compound; space group; method; remark; result
cubic Ag4HF3; Pm-3m, no. 221; AM05; doubtful; n_avg (long-wavelength limit, mean over directions) 2.893
rhombohedral MgLiSeI; R3m, no. 160; DFT (PBEsol); -; "n_avg (long-wavelength limit, mean over directions) 2.015; birefringence n∥ − n⊥ relative to the optic axis -0.034"